DFT results

Within r2SCAN, MnMg2BaH8 (No. 131) is found to have a density-of-states mass of conduction electrons of 2.3 m0, a CB effective density of states at 300 K of 8.9e+19 per cm³, a spacing of the two lowest conduction bands in the spin channel of the CBM of 0.22 eV, a hole effective mass mh* of 5.7 m0, a hole DOS effective mass of 4.6 m0 and an effective valence band density of states (300 K) of 2.4e+20 per cm³.

Within r2SCAN+rVV10, GaBa2Se4 (No. 14) is found to have a density-of-states mass of conduction electrons of 2.0 m0, a CB effective density of states at 300 K of 7.1e+19 per cm³, an energy separation to the next conduction band of 0.00 eV, a hole effective mass mh* of 1.6 m0, a hole DOS effective mass of 3.8 m0 and an effective valence band density of states (300 K) of 1.9e+20 per cm³.

Within r2SCAN+U, MoTlNa2F6 (No. 14) is found to have a density-of-states mass of conduction electrons of 0.64 m0, a CB effective density of states at 300 K of 1.3e+19 per cm³, a spacing of the two lowest conduction bands in the spin channel of the CBM of 0.03 eV, an energy distance to the bottom of the conduction band of opposite spin of 0.09 eV, a hole effective mass mh* of 4.6 m0 and a hole DOS effective mass of 4.6 m0.

Within r2SCAN+rVV10, NaPb2LaBr8 (P2/m) is found to have a density-of-states mass of conduction electrons of 3.8 m0, a CB effective density of states at 300 K of 1.9e+20 per cm³, an energy separation to the next conduction band of 0.01 eV, a hole effective mass mh* of 1.5 m0, a hole DOS effective mass of 2.5 m0 and an effective valence band density of states (300 K) of 1e+20 per cm³.

C4H7NO5 (No. 19) was studied in r2SCAN+rVV10, where its density-of-states mass of conduction electrons equals 5.9 m0, its CB effective density of states at 300 K equals 3.6e+20 per cm³, its energy separation to the next conduction band equals 0.00 eV, its hole effective mass mh* equals 12 m0, its hole DOS effective mass equals 10 m0 and its effective valence band density of states (300 K) equals 8.4e+20 per cm³.

CsGaSnS4 (P21/m) was studied in r2SCAN+rVV10, where its density-of-states mass of conduction electrons equals 1.9 m0, its CB effective density of states at 300 K equals 6.5e+19 per cm³, its energy separation to the next conduction band equals 0.07 eV, its hole effective mass mh* equals 1.1 m0, its hole DOS effective mass equals 2.6 m0 and its effective valence band density of states (300 K) equals 1.1e+20 per cm³.

Within r2SCAN, BaLaCuCmO5 (Cmmm) is found to have a density-of-states mass of conduction electrons of 6.0 m0, a CB effective density of states at 300 K of 3.7e+20 per cm³, a spacing of the two lowest conduction bands in the spin channel of the CBM of 0.28 eV, a hole effective mass mh* of 17 m0, a hole DOS effective mass of 8.4 m0 and an effective valence band density of states (300 K) of 6.1e+20 per cm³.

Within r2SCAN+rVV10, CdCu2I4 (No. 111) is found to have a density-of-states mass of conduction electrons of 0.24 m0, a CB effective density of states at 300 K of 3e+18 per cm³, an energy separation to the next conduction band of 1.35 eV, a hole effective mass mh* of 1.3 m0, a hole DOS effective mass of 3.2 m0 and an effective valence band density of states (300 K) of 1.5e+20 per cm³.